DFT results

Task: estimate the r2SCAN meta-GGA result for Ba2MgTeO6 (Fm-3m).
Answer: net spin moment 0.00 μB/atom

Task: estimate the r2SCAN+U result for Li$_4$Mn$_9$Fe$_2$GeO$_{16}$ (P$\bar{4}$m2, #115) (remark: the magnetic order is undecided).
Answer: net spin moment 0.78 μB/atom